orthorhombic Se₄Ta₃V₃ in Amm2
functional: HSE06
remark: doubtful: it includes the strain energy of another functional's geometry
energy relative to the composition-weighted average of Ta₃Se₂ and V₃Se₂ in their I4/mmm forms: 27.05 meV per atom